LaMgNbO$_6$Sr in I$\bar{4}$, no. 82
functional: DFT (r2SCAN)
linear pressure coefficient of E$_g$: 11.9 meV/GPa
theoretical volume deformation potential of the band gap a$_V$: -1.80 eV
theoretical direct band gap deformation potential ∂E$_g$,dir/∂ln V: -2.02 eV
bulk modulus (K): 152 GPa